Within PBEsol+DMFT, Mn3Si in Fm-3m is found to have a largest persistent d-electron local moment in the paramagnet of 2.235 μ_B and a maximum instantaneous local moment of a d shell of 2.706 μ_B.
VAg8 in I4/mmm was studied in PBEsol+DMFT, where its largest persistent d-electron local moment in the paramagnet equals 3.533 μ_B and its maximum instantaneous local moment of a d shell equals 3.655 μ_B.
RuAl2 in I4/mmm was studied in PBEsol+DMFT, where its largest persistent d-electron local moment in the paramagnet equals 0.043 μ_B, its maximum instantaneous local moment of a d shell equals 1.383 μ_B and its quasiparticle mass renormalisation equals 1.091.
Within PBEsol+DMFT, VTiNbS6 in Cm (-1.5% uniaxial strain along [010]) is found to have a largest persistent d-electron local moment in the paramagnet of 0.721 μ_B, a maximum instantaneous local moment of a d shell of 1.866 μ_B and a quasiparticle mass renormalisation of 1.441.